Simulation summary

compound  symmetry  case  functional  remark  E_form [eV/atom]
TaMo3  P4/mmm, tetragonal  -  optB86b-vdW  -  -0.12
LaZnInS3  Pnma  -  DFT-r2SCAN  -  -1.39
TaWN2  Pmc21  -  DFT-PBEsol  -  -0.56
TiPd3SiGe  P-6m2  -  RPA@r²SCAN  -  -0.45
A15 Mo3Ir  -  -  DFT-PBEsol  -  -0.10
NiTiF8  C2  -  r²SCAN+rVV10  -  -2.63
Ca3Mn2FeO9  P3m1  -  DFT-PBEsol  -  -2.18
V5MnSi2  P-4m2, tetragonal  -  DFT-r2SCAN  -  -0.51
CeNiScSe3  Cmcm, orthorhombic  -  DFT-r2SCAN  -  -1.67
LaCoHf2N4  P2/c  no spin  DFT-r2SCAN  -  -1.15
BaLi4As2  R-3m, rhombohedral  -  PET-OMat-S (machine-learned potential)  -  -0.85
YPd2Al3  P6/mmm, hexagonal  -  DFT-HSE06  -  -1.00
CuNbF8  P-1, triclinic  -  r²SCAN+rVV10  -  -2.68
Zr2PtPdGa2  P-6m2  -  SevenNet-l3i5 (machine-learned potential)  -  -0.84
LaMg3Ni8  R3m, rhombohedral  -  DFT-r2SCAN  -  -0.19
Rb2AgEuCl6  Fm-3m  -  r²SCAN+rVV10  -  -2.02
KBiSe2  R-3m, rhombohedral  -  vdW-DF2  -  -0.86
InB4N4P  R3m, rhombohedral  -  DFT-r2SCAN  -  -0.24
Li2InAsS4  Imma, orthorhombic  -  DFT-r2SCAN  -  -0.84
Ga5NSb4  Cm, monoclinic  -  DFT-r2SCAN  -  -0.10
La2Ta3Ge4  P21/c, monoclinic  -  DFT-r2SCAN  -  -0.58
ZnGaAlO4  Imma, orthorhombic  -  RPA@r²SCAN  doubtful: it includes the strain energy of another functional's geometry  -2.53
Fr2SeO3  P-3m1, trigonal  -  r²SCAN+rVV10  -  -1.58
CaSeO3  Pnma, orthorhombic  -  DFT-r2SCAN  -  -2.02
BaSrTiS4  P21/m, monoclinic  -  r²SCAN+rVV10  -  -2.10
MgY2Cd  P4mm, tetragonal  -  DFT-PBEsol  -  -0.14
MnRh5Al4  P4/mmm  -  DFT-r2SCAN  -  -1.05
HfZn2  P-3m1, trigonal  -  r²SCAN+SOC  -  -0.15
CuNiH3  Pm-3m, cubic  -  DFT (LDA)  -  0.03
Ti2Au2InGa3  Fmmm  -  DFT (LDA)  doubtful: it includes the strain energy of another functional's geometry  -0.41
Nb6PdPt  Pm-3, cubic  -  DFT-r2SCAN  -  -0.31
Ti2SnO6  Pbcn  -  r²SCAN+rVV10  -  -2.89